DFT results

Q: What does r2SCAN+rVV10 give for C14H16CuN6S2 in Cmc2_1?
A: The magnetisation is 0.028 T.